Computed values

In2Ga4O9 (space group P-3c1) | r2SCAN | 5s orbital population per In atom (occupied states): 0.5 | band center ε_5s − E_VBM of occupied In states: -4.58 eV | 5p orbital population per In atom (occupied states): 0.7 | band center ε_5p − E_VBM of occupied In states: -2.95 eV | 4s orbital population per Ga atom (occupied states): 0.5 | band center ε_4s − E_VBM of occupied Ga states: -5.36 eV
orthorhombic rubidium copper chloride Rb2CuCl4 (space group Cmce, No. 64) | r2SCAN+rVV10 | frequency of the highest phonon mode: 311 1/cm | highest zone-centre LO frequency: 311 1/cm | centroid of the phonon DOS: 129 1/cm | TD derived from the average phonon frequency: 248 K | max. phononic bandgap width: 37 1/cm | E_ZPE: 24.0 meV per atom